When IrPdCuGa (F-43m) (at 5 GPa) is calculated with GGA-PBEsol, the lowest optical phonon at the zone centre (negative if imaginary) is 156.5 cm⁻¹.
We ran r²SCAN+rVV10 on YZrTe<sub>4</sub> (P2/m) and found that its shear modulus is 12.7 GPa, its Young's modulus is 33.2 GPa, its Poisson ratio is 0.30, its density is 5.85 g/cm³, its hydrostatic bulk modulus is 27.6 GPa and its universal anisotropy index is 1.4.